DFT results

Formula & Space group & Case & Functional & Result \\
\hline
V3SnN & Cmcm & - & r²SCAN & calculated band gap with spin-orbit coupling 0.00 eV \\
MoSeTe & No. 194 & configurationally random alloy & HSE06 & calculated band gap with spin-orbit coupling 1.31 eV; calculated least direct gap 1.59 eV; calculated gap bowing -0.07 eV \\
CuAl0.5Sc0.5O2 & R-3m & random alloy & HSE06 & calculated band gap with spin-orbit coupling 3.52 eV; calculated least direct gap 3.66 eV; calculated gap bowing 0.95 eV \\
YSnSe & No. 129 & - & HSE06 & calculated band gap with spin-orbit coupling 0.00 eV \\
Cu$_{0.875}$Ag$_{0.125}$AlSe$_2$ & No. 122 & configurationally random alloy & HSE06 & calculated band gap with spin-orbit coupling 2.23 eV; calculated gap bowing 0.32 eV \\
HfNiCuSi2 & I-4m2 & - & r²SCAN & calculated band gap with spin-orbit coupling 0.00 eV \\
BaSn$_2$Sb$_2$ & No. 166 & - & HSE06 & calculated band gap with spin-orbit coupling 0.07 eV \\
NaLi$_{10}$Ca$_4$NbSi$_4$S$_{20}$ & No. 23 & - & HSE06 & calculated band gap with spin-orbit coupling 2.56 eV \\
Sc$_6$SbAs$_2$Se$_3$ & No. 12 & - & r²SCAN & calculated band gap with spin-orbit coupling 0.00 eV \\
Ti$_3$VSn$_2$N$_2$ & No. 156 & - & r²SCAN & calculated band gap with spin-orbit coupling 0.00 eV \\
La$_4$SiBi$_2$ & No. 122 & - & r2SCAN+rVV10 & calculated band gap with spin-orbit coupling 0.00 eV \\
Sr$_2$Ir$_2$Ga$_3$ & No. 12 & - & r²SCAN & calculated band gap with spin-orbit coupling 0.00 eV \\